Calculated properties

- P1 Si1 Zn1 (C2/m): r2SCAN rigidity modulus 39.4 GPa, Young's modulus E 99.5 GPa, Poisson's ratio ν 0.26, crystal density 3.61 g/cm3, bulk modulus (K) 66.0 GPa, universal anisotropic index 2.7
- As2 Ba3 O6 (P-1): r2SCAN rigidity modulus 22.9 GPa, Young's modulus E 59.9 GPa, Poisson's ratio ν 0.31, crystal density 5.26 g/cm3, bulk modulus (K) 51.8 GPa, universal anisotropic index 0.42
- NdNiGa2 (Cmmm): r²SCAN+rVV10 rigidity modulus 57 GPa, Young's modulus E 145 GPa
- B1 Bi1 Hf2 (P6_3/mmc): r²SCAN+rVV10 rigidity modulus 64 GPa, Young's modulus E 163 GPa
- antiperovskite Sc3InN (Pm-3m): r2SCAN rigidity modulus 89 GPa, Young's modulus E 212 GPa
- Ir1 K4 O4 (C2/m): r2SCAN rigidity modulus 18 GPa, Young's modulus E 45 GPa
- Fe1 Ni2 S3 (P6_3/mcm): r2SCAN rigidity modulus 45 GPa, Young's modulus E 117 GPa
- La1 O6 Sb1 Si1 (P6_322): r2SCAN rigidity modulus 63 GPa, Young's modulus E 168 GPa
- Cu1 Ge1 Si1 Ti1 (P4/nmm): r2SCAN rigidity modulus 86.2 GPa, Young's modulus E 212 GPa, Poisson's ratio ν 0.23, crystal density 6.16 g/cm3, bulk modulus (K) 131 GPa, universal anisotropic index 0.27
- Al3 Ca3 Ge2 Pt1 (P-62m): r2SCAN rigidity modulus 56.1 GPa, Young's modulus E 135 GPa, Poisson's ratio ν 0.20, crystal density 4.94 g/cm3, bulk modulus (K) 75.5 GPa, universal anisotropic index 0.27
- Bi1 O16 Sb7 Zn4 (P1): r²SCAN+rVV10 rigidity modulus 24 GPa, Young's modulus E 62 GPa
- Ca2 Ge1 Rh2 Si1 (P4mm): r2SCAN rigidity modulus 49.5 GPa, Young's modulus E 122 GPa, Poisson's ratio ν 0.23, crystal density 5.39 g/cm3, bulk modulus (K) 69.5 GPa, universal anisotropic index 0.96
- Mo3 O12 Rb2 Se1 (P6_3): r2SCAN rigidity modulus 19.3 GPa, Young's modulus E 50.6 GPa, Poisson's ratio ν 0.31, crystal density 4.35 g/cm3, bulk modulus (K) 36.8 GPa, universal anisotropic index 3.0
- Ag3 Cl10 Rb4 (I4/mmm): r²SCAN+rVV10 rigidity modulus 12 GPa, Young's modulus E 32 GPa
- Cs1 Fe1 H7 Mg1 (C2): r2SCAN rigidity modulus 17 GPa, Young's modulus E 44 GPa
- N3 Ti4 (C2/m): r2SCAN rigidity modulus 134 GPa, Young's modulus E 337 GPa
- K2Pb2O3 (I213): r2SCAN rigidity modulus 15.4 GPa, Young's modulus E 38.2 GPa, Poisson's ratio ν 0.24, crystal density 5.95 g/cm3, bulk modulus (K) 24.5 GPa, universal anisotropic index 0.01; vs experiment: density 5.98 g/cm³ (cubic)
- O4 Pd1 Sr2 (Pbam): r2SCAN rigidity modulus 51.2 GPa, Young's modulus E 132 GPa, Poisson's ratio ν 0.29, crystal density 5.78 g/cm3, bulk modulus (K) 105 GPa, universal anisotropic index 0.45
- SrRhSn5 (P4/mmm): r2SCAN rigidity modulus 31.3 GPa, Young's modulus E 80.7 GPa, Poisson's ratio ν 0.29, crystal density 7.39 g/cm3, bulk modulus (K) 63.8 GPa, universal anisotropic index 0.05
- PbSe3 (Pnma): r²SCAN+rVV10 rigidity modulus 9.0 GPa, Young's modulus E 24.2 GPa, Poisson's ratio ν 0.35, crystal density 6.48 g/cm3, bulk modulus (K) 21.4 GPa, universal anisotropic index 4.2
- Cr2OsO6 (P42/mnm): r²SCAN+U rigidity modulus 111 GPa, Young's modulus E 288 GPa
- titanium(II) selenide (Pnma): r2SCAN rigidity modulus 68.4 GPa, Young's modulus E 169 GPa, Poisson's ratio ν 0.24, crystal density 5.99 g/cm3, bulk modulus (K) 108 GPa, universal anisotropic index 0.49
- Br3 C1 Eu2 Li1 N2 (Fd-3m): r2SCAN rigidity modulus 16.1 GPa, Young's modulus E 42.9 GPa, Poisson's ratio ν 0.33, crystal density 5.14 g/cm3, bulk modulus (K) 42.3 GPa, universal anisotropic index 0.46
- Zr9Mo4Fe (P63/mmc): r2SCAN rigidity modulus 35 GPa, Young's modulus E 96 GPa
- Nb2 Ru5 Ta1 (Pbam): r2SCAN rigidity modulus 112 GPa, Young's modulus E 293 GPa, Poisson's ratio ν 0.32, crystal density 11.9 g/cm3, bulk modulus (K) 264 GPa, universal anisotropic index 0.15
- Ir2 Mg1 Sc3 (P4/mmm): r2SCAN rigidity modulus 53 GPa, Young's modulus E 132 GPa
- copper(II) telluride (P-3m1): r²SCAN+rVV10 rigidity modulus 12.3 GPa, Young's modulus E 32.8 GPa, Poisson's ratio ν 0.34, crystal density 6.76 g/cm3, bulk modulus (K) 31.0 GPa, universal anisotropic index 0.44; vs experiment: CuTe (orthorhombic, Pmmn): density 7.09 g/cm³ (298 K)
- Al2 Ba1 Pd5 (Immm): r2SCAN rigidity modulus 39.9 GPa, Young's modulus E 105 GPa, Poisson's ratio ν 0.31, crystal density 8.12 g/cm3, bulk modulus (K) 93.1 GPa, universal anisotropic index 0.32
- Sr2CuRh3O8 (Cm): r2SCAN rigidity modulus 25.7 GPa, Young's modulus E 71.3 GPa, Poisson's ratio ν 0.39, crystal density 5.89 g/cm3, bulk modulus (K) 88.2 GPa, universal anisotropic index 6.1
- Co2 Fe4 Ge1 Si1 (P-4m2): r2SCAN rigidity modulus 90.5 GPa, Young's modulus E 235 GPa, Poisson's ratio ν 0.30, crystal density 8.23 g/cm3, bulk modulus (K) 193 GPa, universal anisotropic index 2.2
- Ga1 Sn1 Zr1 (Cmcm): r2SCAN rigidity modulus 63.2 GPa, Young's modulus E 156 GPa, Poisson's ratio ν 0.23, crystal density 7.50 g/cm3, bulk modulus (K) 95.6 GPa, universal anisotropic index 0.60
- C5H6ClN3O2 (P-1): r²SCAN+rVV10 rigidity modulus 7.9 GPa, Young's modulus E 20.3 GPa, Poisson's ratio ν 0.28, crystal density 1.74 g/cm3, bulk modulus (K) 14.7 GPa, universal anisotropic index 3.9